First-principles data

## rocksalt MgS
rev-vdW-DF2 results
volume of the unit cell (8 atoms): 140.4 Å³
volume per atom: 17.55 Å³

## Sr3Te2Br2 [R-3m]
r²SCAN+rVV10 results
volume of the unit cell (hexagonal axes, 42 atoms): 1505 Å³
volume per atom: 35.83 Å³

## SrAu2Ga3 [#12]
DFT-r2SCAN results
volume of the unit cell: 514.1 Å³
number of formula units Z: 4

## BaRhPuO6 [#163]
r²SCAN+U results
volume of the unit cell: 286.2 Å³
number of atoms in the cell: 18

## NdCu3Ni4O12 [Immm]
DFT-r2SCAN results
volume of the unit cell: 400.4 Å³
number of formula units Z: 2
volume per atom: 10.01 Å³

## VO2 [#87]
r²SCAN+U results
volume of the unit cell (Z = 8): 272.2 Å³

## GeTi3O8 [#47]
DFT-PBEsol results
volume of the unit cell (Z = 1): 121.8 Å³

## AgAu7O4 [#10]
DFT-PBEsol results
volume of the unit cell (Z = 1): 204.7 Å³

## GdSbTe [#129]
r²SCAN+rVV10 results
volume of the unit cell (6 atoms): 170.0 Å³
volume per atom: 28.33 Å³

## NbWNi6 [#25]
DFT-r2SCAN results
volume of the unit cell: 94.32 Å³
number of formula units Z: 1

## beta-Ge3N4
DFT (LDA) results
volume of the unit cell (Z = 2): 169.6 Å³
volume per atom: 12.11 Å³

## Na3CdO(PO4) [#33]
DFT-r2SCAN results
volume of the unit cell: 514.4 Å³
number of atoms in the cell: 40
volume per atom: 12.86 Å³

## TaRu3 [#221]
DFT-PBE results
volume of the unit cell (Z = 1): 59.47 Å³

## NaLaNb2O6 [#123]
MACE-MPA-0 (machine-learned potential) results
volume of the unit cell: 132.6 Å³
number of atoms in the cell: 10

## Pb2SSe [#129]
DFT (LDA) results
volume of the unit cell (8 atoms): 215.0 Å³
volume per atom: 26.87 Å³

## TiPd2Sn [I4/mmm]
MS1 results
volume of the unit cell (Z = 2): 130.7 Å³
volume per atom: 16.34 Å³

## TiN
SCAN results
volume of the unit cell (8 atoms): 75.91 Å³

## Y2Au3Zn [R-3m]
DFT-HSE06 results
volume of the unit cell (hexagonal axes): 370.0 Å³
number of atoms in the cell: 18
volume per atom: 20.56 Å³

## BeTiSi [P63/mmc]
PET-OMAD-S (machine-learned potential) results
volume of the unit cell: 73.65 Å³
number of formula units Z: 2
volume per atom: 12.28 Å³

## TaCrCN [#156]
DFT-r2SCAN results
volume of the unit cell (4 atoms): 39.22 Å³

## K3Cu3Bi2 [#166]
r²SCAN+rVV10 results
volume of the unit cell (hexagonal axes, Z = 3): 679.0 Å³

## MgSc7Rh2Ag6 [#107]
r²SCAN+rVV10 results
volume of the unit cell (Z = 2): 594.5 Å³
volume per atom: 18.58 Å³

## MoSn3S6Se2 [#12]
PET-OMat-S (machine-learned potential) results
volume of the unit cell (24 atoms): 604.1 Å³

## Ba2SrV2O8 [#166]
DFT-HSE06 results
volume of the unit cell (hexagonal axes, Z = 3): 603.2 Å³
volume per atom: 15.47 Å³

## LiNiPtO4 [#74]
r²SCAN+U results
volume of the unit cell (Z = 4): 295.7 Å³

## ZrRu2SiGe [#107]
DFT-r2SCAN results
volume of the unit cell: 160.3 Å³
number of formula units Z: 2

## Sr2LaY2Se4I2 [R-3m]
r²SCAN+rVV10 results
volume of the unit cell (hexagonal axes): 997.3 Å³
number of atoms in the cell: 33

## MnRuSn4 [#97]
DFT-r2SCAN results
volume of the unit cell (Z = 2): 240.5 Å³

## Sb2AsSe2 [#12]
r²SCAN+D3(BJ) results
volume of the unit cell (Z = 4): 530.2 Å³

## CsRbInGaO4 [#82]
DFT-PBEsol results
volume of the unit cell: 293.9 Å³
number of formula units Z: 2

## LaLiGa [P63/mmc]
PET-OMAD-S (machine-learned potential) results
volume of the unit cell (Z = 2): 133.2 Å³
volume per atom: 22.21 Å³

## Lu2Co2O3Se2 [I4/mmm]
DFT-r2SCAN results
remark: not the ground state; doubtful
volume of the unit cell (Z = 2): 273.8 Å³